With Stillinger-Weber (force field), we obtain for cadmoselite (CdSe) a cell volume (Z = 2) of 110.7 Å³.
Calculations on Re2 S1 Te3 (space group P-1, No. 2) with rVV10 yield a cell volume of 297.5 Å³ and a number of formula units Z of 2.
Calculations on Cr1 Ga1 Ni14 (space group P4/mmm, No. 123) with DFT (r2SCAN) yield a cell volume (16 atoms) of 173.0 Å³ and a volume per atom of 10.81 Å³.
With r2SCAN+rVV10, we obtain for Ba1 Ra1 S3 Se1 Si1 (space group Pnma, No. 62) a cell volume of 791.0 Å³ and a number of atoms in the cell of 28.